Simulation summary

Crystal  Space group  Theory  Remark  Formation energy per atom [eV per atom]
Tl2Fe2Cl7  Cm  r2SCAN+U+rVV10  -  -1.08
Am(SO4)(OH)  P21/c  r2SCAN meta-GGA  -  -2.08
Cd5HgTe6  P3m1  HSE06 hybrid DFT  doubtful: it includes the strain energy of another functional's geometry  -0.54
CdHg2ZnTe4  R3m  DFT-LDA  -  -0.15